| formula | space group | method | K$_{0}$ [GPa] |
|---|---|---|---|
| Hf4InC2Se | P-6m2 | r2SCAN meta-GGA | 151 |
| Nb$_{2}$Se | C2/m | r2SCAN meta-GGA | 128 |